monoclinic BaZn$_{2}$(AsO$_{4}$)$_{2}$ (space group P2$_{1}$/c, No. 14) was studied in DFT-r2SCAN, where its electron effective mass m$_{e}$* along the b direction equals 0.44 mₑ, its electron effective mass at 11° from [10$\bar{1}$] equals 0.46 mₑ and its electron effective mass at 8° from [101] equals 0.47 mₑ.